Simulation summary

r²SCAN+rVV10 run on NaSnBiAs2 (R3m) finished: unit-cell volume (hexagonal axes, Z = 3) = 405.8 Å³